1. VOI (P2/c): PBEsol+DMFT electronic heat capacity coefficient 52.32 mJ/(mol K²)
2. intermetallic MgY2Rh2 (Immm): PBEsol+DMFT electronic heat capacity coefficient 7.095 mJ/(mol K²)
3. bismuth magnesium aluminum sulfide BiMgAlS4 (P4/nnc): a learned potential, harmonic, on a structure that the potential relaxed and DFT didn't edge ratio ν_high/ν_low of the lowest-lying vibrational band gap predicted by an ML potential (1 for a gapless spectrum) 1.06, vibrational zero-point energy calculated with a machine learning force field 42.4 meV atom⁻¹, harmonic lattice entropy at 298 K from ML force field phonons 205.1 J/(mol K)
4. PtSnMoS6 (P3m1): PBEsol+DMFT electronic heat capacity coefficient 6.885 mJ/(mol K²)